First-principles data

Formula; Symmetry; Functional; Result
potassium antimonide (K3Sb2); C2/c; r²SCAN+rVV10; "distance to the convex hull 26 meV atom⁻¹; cohesive energy per atom 2.21 eV atom⁻¹; total density of states (TDOS) at EF 0.78 per eV per atom; band value of the electronic specific heat coefficient 9.15 mJ/(mol K²); theoretical density 3.13 g cm⁻³; formation energy per atom including spin-orbit coupling -0.550 eV atom⁻¹"
intermetallic Eu2Au3In4; P-62m; DFT-r2SCAN; "distance to the convex hull 0.0 meV atom⁻¹; cohesive energy per atom 3.35 eV atom⁻¹; total density of states (TDOS) at EF 0.56 per eV per atom; band value of the electronic specific heat coefficient 11.79 mJ/(mol K²); theoretical density 10.22 g cm⁻³; formation energy per atom including spin-orbit coupling -0.673 eV atom⁻¹"
MnIrZnGa; F-43m; DFT-r2SCAN; "distance to the convex hull 24 meV atom⁻¹; cohesive energy per atom 4.03 eV atom⁻¹; total density of states (TDOS) at EF 0.30 per eV per atom; band value of the electronic specific heat coefficient 2.88 mJ/(mol K²); theoretical density 11.45 g cm⁻³; formation energy per atom including spin-orbit coupling -0.354 eV atom⁻¹"
intermetallic CaMn4Al8; I4/mmm; DFT-r2SCAN; "distance to the convex hull 16 meV atom⁻¹; cohesive energy per atom 3.66 eV atom⁻¹; total density of states (TDOS) at EF 0.44 per eV per atom; band value of the electronic specific heat coefficient 13.5 mJ/(mol K²); theoretical density 3.81 g cm⁻³"